Computed values

Q: What does PBE+D3(BJ) give for Hf3SnSe8 (space group P-3m1) (at the lattice parameters of Hf3SnS8)?
A: The theoretical band-gap energy is 0.0 eV.